First-principles data

## InRh3 (space group I4/mmm, #139), in the unit cell of Pd3In
PBEsol results
ρ_ph(300 K) in the ab plane: 55.51 μΩ cm
c-axis ρ_e-ph at 300 K: 85.23 μΩ cm
EPC constant λ: 0.352
electron mean free path at 300 K: 3.896 nm

## ZnSeO4 (zinc selenate) (space group I4_1/a, #88), -0.75% uniaxial strain parallel to [100]
r2SCAN+D3(BJ) results
median photon energy hν for optical transitions: 9.814 eV